DFT results

Calculations on Zn3Cs2S4 [P4_2/mcm, tetragonal] with r2SCAN meta-GGA yield a unit cell volume of 459.9 Å³ and a number of atoms in the cell of 18.
With r2SCAN meta-GGA, we obtain for Co3Ge2 [R-3m, rhombohedral] a unit-cell volume (hexagonal axes) of 389.4 Å³ and a number of atoms in the cell of 30.
Calculations on MgMoO4 [I41/a] with vdW-DF3-opt2 yield a volume of the unit cell of 262.6 Å³ and a number of formula units Z of 4.
With MACE-MPA-0 (machine-learned potential), we obtain for ZnMg3Se4 [P4/mmm, tetragonal] a cell volume V of 163.7 Å³ and a number of formula units Z of 1.